First-principles data

Q: What does r²SCAN+rVV10 give for NaLiHfGeO5 (space group P21)?
A: The unit cell volume (18 atoms) is 222.8 Å³.

Task: estimate the rVV10 result for In$_4$SeS$_3$ (space group No. 6).
Answer: volume of the conventional unit cell 226.7 Å³, number of formula units Z 1 and volume per atom 28.34 Å³

Q: What does AM05 give for Ga$_3$AlAs$_4$ (space group No. 38)?
A: The cell volume is 365.6 Å³ and the number of formula units Z is 2.

Q: What does PET-OMAD-S (machine-learned potential) give for WGeSi (space group No. 8)?
A: The volume of the unit cell is 339.4 Å³, the number of formula units Z is 8 and the volume per atom is 14.14 Å³.